First-principles data

We ran vdW-DF-cx on WMo2O8 (P-3m1) (+3% biaxial strain in the (0001) plane, other dimensions held) (remark: doubtful: it relaxed to a cell whose proportions differ from the given one's by over 8%) and found that its theoretical electronic band gap is 0.00 eV.
We ran hybrid DFT (HSE06) on CaAsH (R3m) and found that its theoretical electronic band gap is 1.16 eV.